{"compound": "BaScO(AsO4)", "space_group": "C2/c", "method": "r²SCAN", "unit cell volume (32 atoms) [Å³]": 471.7}
{"compound": "tetragonal yttrium disilicide", "space_group": "I4/mmm", "method": "r²SCAN", "volume of the conventional unit cell (6 atoms) [Å³]": 114.8, "volume per atom [Å³]": 19.13}
{"compound": "monoclinic Cl6MgNaTi", "space_group": "C2/c", "method": "r²SCAN+U", "conventional cell volume (36 atoms) [Å³]": 856.8, "volume per atom [Å³]": 23.80}
{"compound": "tetragonal CGe3Pb4", "space_group": "P-4m2", "method": "HSE", "unit cell volume [Å³]": 224.8, "number of formula units Z": 1}
{"compound": "Cs3Ca2NpSe6", "space_group": "C2/m", "method": "r²SCAN+rVV10", "volume of the unit cell (24 atoms) [Å³]": 782.2, "volume per atom [Å³]": 32.59}
{"compound": "ScAl3N4", "space_group": "Pm", "method": "r²SCAN", "unit cell volume [Å³]": 90.63, "number of formula units Z": 1, "volume per atom [Å³]": 11.33}
{"compound": "tetragonal KLi2RbSe2", "space_group": "P4mm", "method": "PET-MAD-S 1.6 (machine-learned potential)", "cell volume [Å³]": 153.7, "number of formula units Z": 1, "volume per atom [Å³]": 25.61}
{"compound": "tetragonal O5PV2", "space_group": "I4_1/amd", "method": "GGA-PBE", "cell volume V [Å³]": 363.5, "number of formula units Z": 4}
{"compound": "tetragonal CoP2Y", "space_group": "I-4m2", "method": "DFT-LDA", "unit cell volume [Å³]": 125.6, "number of formula units Z": 2, "volume per atom [Å³]": 15.70}
{"compound": "hexagonal As3F10Na", "space_group": "P6_3", "method": "r²SCAN", "unit cell volume (28 atoms) [Å³]": 433.2}
{"compound": "orthorhombic Ca5Ge2Sb2", "space_group": "Cmce", "method": "r²SCAN+rVV10", "unit cell volume (36 atoms) [Å³]": 1028}
{"compound": "tetragonal AlAsGa2N4", "space_group": "P-42m", "method": "PET-OMat-S (machine-learned potential)", "cell volume (8 atoms) [Å³]": 99.70, "volume per atom [Å³]": 12.46}
{"compound": "trigonal Ba2O6Os", "space_group": "P-3m1", "method": "HSE", "unit cell volume [Å³]": 129.0, "number of atoms in the cell": 9}
{"compound": "SiGe", "space_group": "Pmma", "method": "GGA-PBE", "unit cell volume [Å³]": 87.73, "number of formula units Z": 2, "volume per atom [Å³]": 21.93}
{"compound": "orthorhombic K3NbO4", "space_group": "Imm2", "method": "GGA-PBEsol", "cell volume V (Z = 2) [Å³]": 362.9}
{"compound": "trigonal Ir2Mo2NiSi4", "space_group": "P3m1", "method": "MACE-MPA-0 (machine-learned potential)", "cell volume V [Å³]": 140.9, "number of atoms in the cell": 9}